First-principles data

V15IrIn15AsO64 [P1, #1] / r²SCAN / total magnetic moment 0.00 μB per formula unit
Ir7Ac3B2 [R-3m, #166] / r²SCAN / total magnetic moment 0.00 μB per formula unit